{"compound": "Zn₂₆GaS₂₇", "space_group": "F-43m", "method": "r2SCANh", "remark": "the magnetic order is undecided", "total magnetic moment per formula unit [μB]": 0.50}
{"compound": "gallium(III) sulfide", "space_group": "Imm2", "method": "r2SCAN+rVV10", "total magnetic moment per formula unit [μB]": 0.00}
{"compound": "LuPaO₄", "space_group": "I4₁/amd", "method": "hybrid DFT (HSE06)", "total magnetic moment per formula unit [μB]": 0.00}
{"compound": "La4Ni3O10", "space_group": "Cmce", "method": "r2SCAN+D3", "total magnetic moment per formula unit [μB]": 4.00}
{"compound": "Sr4Al6O12Se", "space_group": "I-43m", "method": "DFT (r2SCAN)", "total magnetic moment per formula unit [μB]": 0.00}
{"compound": "Cu5Pt3Ni6", "space_group": "Cm", "method": "DFT (r2SCAN)", "remark": "another spin order may be lower", "total magnetic moment per formula unit [μB]": 4.49}
{"compound": "Li2Mg2In", "space_group": "I4/m", "method": "DFT (r2SCAN)", "total magnetic moment per formula unit [μB]": 0.00}
{"compound": "Pt3Al", "space_group": "P4/mbm", "method": "DFT (r2SCAN)", "total magnetic moment per formula unit [μB]": 0.00}
{"compound": "Na₃Mn(CO₃)As", "space_group": "P2₁", "method": "DFT (r2SCAN)", "total magnetic moment per formula unit [μB]": 0.00}
{"compound": "Cu₁₆InB₁₅Se₁₆S₁₆", "space_group": "P1", "method": "r2SCANh", "total magnetic moment per formula unit [μB]": 0.00}
{"compound": "Ba₂In₅As₅", "space_group": "Pnma", "method": "r2SCAN+rVV10", "total magnetic moment per formula unit [μB]": 0.00}
{"compound": "Li2Cu2CrTe4", "space_group": "C2/m", "method": "hybrid DFT (HSE06)", "remark": "another spin order may be lower", "total magnetic moment per formula unit [μB]": 2.79}